First-principles data

| compound | symmetry | functional | remark | result |
|---|---|---|---|---|
| ZnCuZr4 | P4/mmm | r²SCAN | metallic, and in good metals electrons carry most of the heat | bulk-to-shear modulus ratio 2.49; speed of sound (longitudinal) 4.92 km s⁻¹; shear-wave speed cs 2.52 km s⁻¹; average elastic wave velocity vm 2.82 km s⁻¹; θD 310 K; minimum lattice contribution to the thermal conductivity 0.76 W m⁻¹ K⁻¹ |
| ZnRhCoTi | F-43m | r²SCAN | - | slope of ln(magnetic moment) vs. ln(volume) 6.32; bulk modulus B 181 GPa |